1. CaPdAu3 in #63: r²SCAN volume of the conventional unit cell (Z = 4) 402.8 Å³
2. As2Se2S in #11: r2SCAN+rVV10 cell volume 235.1 Å³, number of atoms in the cell 10, volume per atom 23.51 Å³
3. K2InH5 in #123: GGA-PBEsol unit cell volume 137.8 Å³, number of atoms in the cell 8
4. SrOs2Ge2 in #139: r²SCAN volume of the conventional unit cell (Z = 2) 191.3 Å³
5. Cd5STe4 in #160: GGA-PBEsol cell volume (hexagonal axes) 964.7 Å³, number of formula units Z 3, volume per atom 32.16 Å³
6. Mg2IrO4 in #10: r²SCAN unit cell volume (7 atoms) 73.84 Å³, volume per atom 10.55 Å³
7. Be2AlGaSi2N6 in P1: r²SCAN cell volume 110.0 Å³, number of formula units Z 1
8. PbLu2O4 in #63: MACE-MPA-0 (machine-learned potential) volume of the conventional unit cell 411.6 Å³, number of atoms in the cell 28
9. VNbC2 in #187: GGA-PBE volume of the unit cell 82.74 Å³, number of atoms in the cell 8
10. SnMo2Se5 in #186: r2SCAN+rVV10 conventional cell volume 376.5 Å³, number of atoms in the cell 16
11. Li2AcNpF8 in #82: r²SCAN cell volume V (24 atoms) 337.4 Å³
12. Ge7N8 in #8: r2SCAN+rVV10 cell volume 402.6 Å³, number of formula units Z 2